Computed values

| Formula | Space group | System | Functional | Remark | Result | experiment |
|---|---|---|---|---|---|---|
| Pb8Zn(BO3)6 | R-3, no. 148 | - | r2SCAN shifted to the HSE06 gap | - | refractive index at 589 nm (E ⊥ c) 2.12; index of refraction for c-polarized light (589 nm) 2.03 | - |
| CoGe2 (cobalt digermanide) | Cmce, no. 64 | at T = 600 K | r²SCAN | metallic, and in good metals electrons carry most of the heat; by r2SCAN, their part is 40 W/(m K) at 300 K; the lattice part leaves out scattering by electrons, so may be too high | phononic part of the thermal conductivity 3.1 W/(m K); κL (isotopically pure) 3.2 W/(m K); lattice thermal conductivity of a polycrystal with 100 nm grains 2.6 W/(m K); thermal diffusivity α (lattice only) 1.1 mm²/s; isochoric heat capacity Cv 2.88 MJ/(m³ K); anharmonic linewidth/frequency (heat-capacity-weighted, %) 3.4 | - |
| V on CdSe(000-1) | - | - | r2SCAN with HSE06 band edges | this method failed a lab check: a barrier's change between two contacts on one III–V crystal; this method failed a lab check: a barrier's change between two nitrides or other such compounds on Si or Ge | barrier height ΦBn 0.159 eV; barrier height ΦBp 1.26 eV | - |
| LaCu2(10-11) [P6/mmm] with a CuS2(110) [Pa-3] overlayer | - | - | r2SCAN+rVV10 | - | W_sep 3.82 J/m^2; shortest distance across the interface 2.21 Å; work function of CuS2 minus that of LaCu2 2.24 eV | - |
| Mo2As3P | Cm, no. 8 | - | Meep, on r2SCAN | - | wire grid polariser extinction ratio (ER) at 365 nm 52.7 dB; optical transmittance of the wire grid at a wavelength of 365 nm 54 % | - |
| padmaite (BiPdSe) | - | - | r²SCAN | - | shear modulus of elasticity 30.7 GPa; E 82.3 GPa; Poisson ratio 0.34; density ρ 9.55 g cm⁻³; inverse volume compressibility 86.6 GPa; universal elastic anisotropy index 0.13 | density = 9.86 g/cm³ (padmaite) |
| CaLaThB3N6 | P-1, no. 2 | - | r2SCAN+rVV10 | - | shear modulus of elasticity 57 GPa; E 150 GPa | - |
| LuIr3B2 | P6/mmm | (11-21) surface, ending in Ir over LuIr2B2 | r²SCAN | - | E_vac − EF 4.82 eV | - |
| TmPtSi | Pnma, no. 62 | (100) face, top layer half a plane of Tm, then Si, Pt, Pt, Si and 2 Tm | r²SCAN | - | mean tensile surface stress (τ11 + τ22)/2 1.1 N/m | - |
| Na2MgSiO4 | Pc | - | HSE06 | - | calculated smallest direct band-gap energy Eg,dir 5.75 eV; calculated E_gap with SO coupling 5.64 eV | - |
| Ca2Rh3Ir3B4 | P2/m, no. 10 | - | r²SCAN | - | formation enthalpy -0.67 eV atom⁻¹ | - |
| Pt2CoPdNi4Si4 | Amm2, no. 38 | - | HSE06 | doubtful: it includes the strain energy of another functional's geometry | E − E(I4mm ordering) -8.225 meV atom⁻¹ | - |
| Cu3NbTe3Se | R3m | - | r2SCAN+rVV10 and r2SCAN | signs depend on the cell's orientation | piezoelectric coefficient d15 3.4 pC/N; piezoelectric coefficient d22 1.3 pC/N; piezoelectric coefficient d31 0.8 pC/N; piezoelectric coefficient d33 -3.3 pC/N | - |
| Na5Y4Si4O16F | I-4, no. 82 | free carriers (electrons) | HSE06 + SOC | - | thermoelectric power at 900 K and a carrier density of 1e+18 cm⁻³ -551 uV/K; thermoelectric power at 900 K and a carrier density of 1e+19 cm⁻³ -354 uV/K; thermoelectric power at 900 K and a carrier density of 1e+20 cm⁻³ -170 uV/K | - |
| PdGaO2 | R-3m, no. 166 | - | r²SCAN | - | fraction of daylight transmitted by a 10-nm-thick film 64 %; hyperbolic bandwidth 0.87 eV; avg. Im ε_inter for λ from 800 to 2500 nm 3.4 | - |
| SrRh2(P2O7)2 | P-1, no. 2 | free carriers (electrons) | r2SCAN + SOC | - | thermoelectric power at 900 K and a carrier density of 1e+18 cm⁻³ -761 uV/K; thermoelectric power at 900 K and a carrier density of 1e+19 cm⁻³ -563 uV/K; thermoelectric power at 900 K and a carrier density of 1e+20 cm⁻³ -365 uV/K; thermoelectric power at 900 K and a carrier density of 1e+21 cm⁻³ -168 uV/K | - |